| compound | symmetry | theory | maximum phonon frequency [1/cm] | highest zone-centre LO frequency [1/cm] | average phonon wavenumber [1/cm] | Debye temperature from the mean lattice vibrational frequency [K] | largest phonon band gap [1/cm] | ZPE [meV atom⁻¹] |
|---|---|---|---|---|---|---|---|---|
| rhombohedral K3VBr6 | R-3c | r²SCAN+U+rVV10 | 268 | 268 | 112 | 214 | 44 | 20.7 |